Calculated properties

Compound & Functional & Result \\
\hline
orthorhombic Ca2Si(001) on a monoclinic AsS2(100) substrate & r2SCAN+rVV10 & work per unit area to separate the interface into two free surfaces 1.60 J/m^2; minimum distance across the interface d_min 2.19 angstrom; interface dipole -1.82 eV \\
cubic LuRh2(110) on a tetragonal Hf5Te4(100) substrate & r2SCAN+rVV10 & work per unit area to separate the interface into two free surfaces 3.03 J/m^2; minimum distance across the interface d_min 2.46 angstrom; ΔΦ (LuRh2 relative to Hf5Te4) 0.898 eV \\
trigonal Hf2N2S(0001) on a rhombohedral Sb2Te3(0001) substrate & r2SCAN+rVV10 & work per unit area to separate the interface into two free surfaces 0.379 J/m^2; minimum distance across the interface d_min 3.05 angstrom; interface dipole 0.570 eV \\
cubic CoAl(110) on a cubic HfN(100) substrate, coincidence cell 2 & r2SCAN+rVV10 & work per unit area to separate the interface into two free surfaces 2.70 J/m^2; minimum distance across the interface d_min 2.05 angstrom; ΔΦ (CoAl relative to HfN) 2.80 eV \\
orthorhombic GeS(100) on a SiC(110) (F-43m) substrate & r2SCAN+rVV10 & work per unit area to separate the interface into two free surfaces 2.00 J/m^2; minimum distance across the interface d_min 2.01 angstrom; interface dipole -0.862 eV \\
C2/c SrGa4O7(100) on I-42d MgGeAs2(001) & r2SCAN+rVV10 & work per unit area to separate the interface into two free surfaces 1.76 J/m^2; minimum distance across the interface d_min 1.92 angstrom; interface dipole 0.193 eV \\
cubic BP(110) on a cubic DyNiSb(110) substrate & r2SCAN+rVV10 & work per unit area to separate the interface into two free surfaces 2.10 J/m^2; minimum distance across the interface d_min 2.16 angstrom; interface dipole 1.80 eV \\
hexagonal BN(0001) on an orthorhombic P(010) substrate & r2SCAN+rVV10 & work per unit area to separate the interface into two free surfaces 0.365 J/m^2; minimum distance across the interface d_min 3.43 angstrom; interface dipole -0.227 eV \\